KNpH2Br8 [P-1], 237Np Mössbauer spectrum; r2SCAN+rVV10; isomer shift against NpAl2 (Np): -19 mm/s